Calculated properties

| Formula | Symmetry | Functional | Remark | Result |
|---|---|---|---|---|
| IrSi₃P₃ | No. 4 | r2SCAN shifted to the HSE06 gap | - | calculated absorption onset relative to the band gap 0.29 eV; photon energy at which the direct absorption coefficient reaches 10 μm⁻¹ 2.57 eV; direct absorption coefficient at 589 nm 0.00 per μm; theoretical maximum power conversion efficiency of a 0.5 μm thick solar cell from direct absorption 13.9 % |
| Lu2PbAt2 | P-3m1 | r2SCAN+rVV10 shifted to the HSE06 gap | - | calculated absorption onset relative to the band gap 0.73 eV; photon energy at which the direct absorption coefficient reaches 10 μm⁻¹ 1.20 eV; theoretical maximum power conversion efficiency of a 0.5 μm thick solar cell from direct absorption 6.0 % |
| Rb₃SbSe₄ | No. 62 | r2SCAN+rVV10 shifted to the HSE06 gap | - | calculated absorption onset relative to the band gap 0.25 eV; photon energy at which the direct absorption coefficient reaches 10 μm⁻¹ 2.80 eV; direct absorption coefficient at 589 nm 0.00 per μm; theoretical maximum power conversion efficiency of a 0.5 μm thick solar cell from direct absorption 9.4 % |
| Rb2TlGe2Cl7 | C2/m | r2SCAN+rVV10 shifted to the HSE06 gap | - | calculated absorption onset relative to the band gap 0.02 eV; photon energy at which the direct absorption coefficient reaches 10 μm⁻¹ 3.00 eV; direct absorption coefficient at 589 nm 0.00 per μm; theoretical maximum power conversion efficiency of a 0.5 μm thick solar cell from direct absorption 17.2 % |
| KLi₄TlBi₂ | No. 123 | r2SCAN shifted to the HSE06 gap | - | calculated absorption onset relative to the band gap 0.36 eV; photon energy at which the direct absorption coefficient reaches 10 μm⁻¹ 0.82 eV; direct absorption coefficient at 589 nm 62 per μm; theoretical maximum power conversion efficiency of a 0.5 μm thick solar cell from direct absorption 2.3 % |
| Ba₈RhP₃Br₄ | No. 166 | r2SCAN+rVV10 shifted to the HSE06 gap | - | calculated absorption onset relative to the band gap 0.15 eV; photon energy at which the direct absorption coefficient reaches 10 μm⁻¹ 2.15 eV; direct absorption coefficient at 589 nm 5.2 per μm; theoretical maximum power conversion efficiency of a 0.5 μm thick solar cell from direct absorption 19.8 % |
| Mg₃GeTe₄ | No. 121 | r2SCAN+rVV10 shifted to the HSE06 gap | - | calculated absorption onset relative to the band gap 0.68 eV; photon energy at which the direct absorption coefficient reaches 10 μm⁻¹ 2.32 eV; direct absorption coefficient at 589 nm 0.00 per μm; theoretical maximum power conversion efficiency of a 0.5 μm thick solar cell from direct absorption 11.4 % |
| Sr₂PaScBi₄ | No. 10 | r2SCAN+rVV10 shifted to the HSE06 gap | - | calculated absorption onset relative to the band gap 0.18 eV; photon energy at which the direct absorption coefficient reaches 10 μm⁻¹ 1.05 eV; direct absorption coefficient at 589 nm 50 per μm; theoretical maximum power conversion efficiency of a 0.5 μm thick solar cell from direct absorption 10.4 % |
| Rb₃Ag₂HP₄O₁₄ | No. 2 | r2SCAN shifted to the HSE06 gap | - | calculated absorption onset relative to the band gap 0.00 eV; photon energy at which the direct absorption coefficient reaches 10 μm⁻¹ 2.45 eV; direct absorption coefficient at 589 nm 0.00 per μm; theoretical maximum power conversion efficiency of a 0.5 μm thick solar cell from direct absorption 10.2 % |
| CsRbPb₂Bi₂ | No. 44 | r2SCAN+rVV10 shifted to the HSE06 gap | - | calculated absorption onset relative to the band gap 0.60 eV; photon energy at which the direct absorption coefficient reaches 10 μm⁻¹ 1.34 eV; direct absorption coefficient at 589 nm 98 per μm; theoretical maximum power conversion efficiency of a 0.5 μm thick solar cell from direct absorption 10.9 % |
| Na₃MnBr₆ | No. 15 | r2SCAN+U+rVV10 shifted to the HSE06 gap | - | calculated absorption onset relative to the band gap 0.13 eV; photon energy at which the direct absorption coefficient reaches 10 μm⁻¹ 1.65 eV; direct absorption coefficient at 589 nm 15 per μm; theoretical maximum power conversion efficiency of a 0.5 μm thick solar cell from direct absorption 21.7 % |
| RbZnAuSe₂ | No. 67 | r2SCAN+rVV10 shifted to the HSE06 gap | - | calculated absorption onset relative to the band gap 0.38 eV; photon energy at which the direct absorption coefficient reaches 10 μm⁻¹ 3.14 eV; direct absorption coefficient at 589 nm 0.00 per μm; theoretical maximum power conversion efficiency of a 0.5 μm thick solar cell from direct absorption 7.1 % |
| Li₂CuNbS₄ | No. 31 | r2SCAN shifted to the HSE06 gap | - | calculated absorption onset relative to the band gap 0.00 eV; photon energy at which the direct absorption coefficient reaches 10 μm⁻¹ 2.54 eV; direct absorption coefficient at 589 nm 0.00 per μm; theoretical maximum power conversion efficiency of a 0.5 μm thick solar cell from direct absorption 13.3 % |
| Rb₄MnSbCl₁₂ | No. 123 | r2SCAN+U+rVV10 shifted to the HSE06 gap | - | calculated absorption onset relative to the band gap 0.16 eV; photon energy at which the direct absorption coefficient reaches 10 μm⁻¹ 2.46 eV; direct absorption coefficient at 589 nm 0.16 per μm; theoretical maximum power conversion efficiency of a 0.5 μm thick solar cell from direct absorption 17.2 % |
| LaSe₂Br₂ | No. 2 | r2SCAN+rVV10 shifted to the HSE06 gap | - | calculated absorption onset relative to the band gap 0.40 eV; photon energy at which the direct absorption coefficient reaches 10 μm⁻¹ 2.31 eV; direct absorption coefficient at 589 nm 0.21 per μm; theoretical maximum power conversion efficiency of a 0.5 μm thick solar cell from direct absorption 16.5 % |
| FrGdSe₂ | No. 166 | r2SCAN+rVV10 shifted to the HSE06 gap | - | calculated absorption onset relative to the band gap 0.50 eV; photon energy at which the direct absorption coefficient reaches 10 μm⁻¹ 3.24 eV; direct absorption coefficient at 589 nm 0.00 per μm; theoretical maximum power conversion efficiency of a 0.5 μm thick solar cell from direct absorption 4.3 % |
| PaHSe₂ | No. 160 | r2SCAN+rVV10 shifted to the HSE06 gap | - | calculated absorption onset relative to the band gap 0.46 eV; photon energy at which the direct absorption coefficient reaches 10 μm⁻¹ 2.67 eV; direct absorption coefficient at 589 nm 0.00 per μm; theoretical maximum power conversion efficiency of a 0.5 μm thick solar cell from direct absorption 11.0 % |
| Mn₂(PO₄)(P₂O₇) | No. 2 | r2SCAN+U shifted to the HSE06 gap | - | calculated absorption onset relative to the band gap 0.09 eV; photon energy at which the direct absorption coefficient reaches 10 μm⁻¹ 2.51 eV; direct absorption coefficient at 589 nm 6.8 per μm; theoretical maximum power conversion efficiency of a 0.5 μm thick solar cell from direct absorption 23.3 % |
| InPuSn₂Br₈ | No. 10 | r2SCAN+rVV10 shifted to the HSE06 gap | - | calculated absorption onset relative to the band gap 0.46 eV; photon energy at which the direct absorption coefficient reaches 10 μm⁻¹ 3.91 eV; direct absorption coefficient at 589 nm 0.036 per μm; theoretical maximum power conversion efficiency of a 0.5 μm thick solar cell from direct absorption 9.9 % |
| Eu₃SnI₈ | No. 166 | r2SCAN+rVV10 shifted to the HSE06 gap | - | calculated absorption onset relative to the band gap 0.70 eV; photon energy at which the direct absorption coefficient reaches 10 μm⁻¹ 4.93 eV; direct absorption coefficient at 589 nm 0.13 per μm; theoretical maximum power conversion efficiency of a 0.5 μm thick solar cell from direct absorption 8.1 % |
| GdSiTe₃ | No. 148 | r2SCAN+rVV10 shifted to the HSE06 gap | - | calculated absorption onset relative to the band gap 0.21 eV; photon energy at which the direct absorption coefficient reaches 10 μm⁻¹ 2.22 eV; direct absorption coefficient at 589 nm 7.5 per μm; theoretical maximum power conversion efficiency of a 0.5 μm thick solar cell from direct absorption 24.2 % |
| RbNpTeSe | R3m | r2SCAN+rVV10 shifted to the HSE06 gap | - | calculated absorption onset relative to the band gap 0.04 eV; photon energy at which the direct absorption coefficient reaches 10 μm⁻¹ 2.37 eV; direct absorption coefficient at 589 nm 6.5 per μm; theoretical maximum power conversion efficiency of a 0.5 μm thick solar cell from direct absorption 25.2 % |
| GaGeBr₃ | No. 63 | r2SCAN+rVV10 shifted to the HSE06 gap | - | calculated absorption onset relative to the band gap 0.37 eV; photon energy at which the direct absorption coefficient reaches 10 μm⁻¹ 3.13 eV; direct absorption coefficient at 589 nm 0.00 per μm; theoretical maximum power conversion efficiency of a 0.5 μm thick solar cell from direct absorption 6.4 % |
| BiRhO₃ | No. 161 | r2SCAN shifted to the HSE06 gap | - | calculated absorption onset relative to the band gap 0.44 eV; photon energy at which the direct absorption coefficient reaches 10 μm⁻¹ 2.56 eV; direct absorption coefficient at 589 nm 0.00 per μm; theoretical maximum power conversion efficiency of a 0.5 μm thick solar cell from direct absorption 11.4 % |
| YMg30CoO32 | P4/mmm | r2SCAN+U shifted to the HSE06 gap | - | calculated absorption onset relative to the band gap 1.56 eV; photon energy at which the direct absorption coefficient reaches 10 μm⁻¹ 6.29 eV; direct absorption coefficient at 589 nm 0.00 per μm; theoretical maximum power conversion efficiency of a 0.5 μm thick solar cell from direct absorption 0.2 % |
| Sr₂LaRuO₆ | No. 14 | r2SCAN shifted to the HSE06 gap | - | calculated absorption onset relative to the band gap 0.44 eV; photon energy at which the direct absorption coefficient reaches 10 μm⁻¹ 3.12 eV; direct absorption coefficient at 589 nm 0.00 per μm; theoretical maximum power conversion efficiency of a 0.5 μm thick solar cell from direct absorption 4.4 % |
| AgScTe₂ | No. 166 | r2SCAN+rVV10 shifted to the HSE06 gap | - | calculated absorption onset relative to the band gap 0.70 eV; photon energy at which the direct absorption coefficient reaches 10 μm⁻¹ 2.07 eV; direct absorption coefficient at 589 nm 13 per μm; theoretical maximum power conversion efficiency of a 0.5 μm thick solar cell from direct absorption 14.2 % |
| TbHoCF₂ | No. 156 | r2SCAN shifted to the HSE06 gap | 4f levels left out | calculated absorption onset relative to the band gap 0.17 eV; photon energy at which the direct absorption coefficient reaches 10 μm⁻¹ 2.19 eV; direct absorption coefficient at 589 nm 6.5 per μm; theoretical maximum power conversion efficiency of a 0.5 μm thick solar cell from direct absorption 19.4 % |
| Ba₂PuPoO₆ | No. 12 | r2SCAN shifted to the HSE06 gap | - | calculated absorption onset relative to the band gap 0.67 eV; photon energy at which the direct absorption coefficient reaches 10 μm⁻¹ 3.25 eV; direct absorption coefficient at 589 nm 0.00 per μm; theoretical maximum power conversion efficiency of a 0.5 μm thick solar cell from direct absorption 2.1 % |
| La₂YCuS₅ | No. 62 | r2SCAN shifted to the HSE06 gap | - | calculated absorption onset relative to the band gap 0.71 eV; photon energy at which the direct absorption coefficient reaches 10 μm⁻¹ 3.17 eV; direct absorption coefficient at 589 nm 0.54 per μm; theoretical maximum power conversion efficiency of a 0.5 μm thick solar cell from direct absorption 15.7 % |
| Pb₂Bi₂Se₂S₃ | No. 164 | r2SCAN shifted to the HSE06 gap + spin-orbit coupling | - | calculated absorption onset relative to the band gap 0.19 eV; photon energy at which the direct absorption coefficient reaches 10 μm⁻¹ 1.34 eV; direct absorption coefficient at 589 nm 32 per μm; theoretical maximum power conversion efficiency of a 0.5 μm thick solar cell from direct absorption 6.0 % |
| Cs₂Na₂ZnAs₂ | No. 166 | r2SCAN+rVV10 shifted to the HSE06 gap | - | calculated absorption onset relative to the band gap 0.70 eV; photon energy at which the direct absorption coefficient reaches 10 μm⁻¹ 2.44 eV; direct absorption coefficient at 589 nm 3.2 per μm; theoretical maximum power conversion efficiency of a 0.5 μm thick solar cell from direct absorption 16.3 % |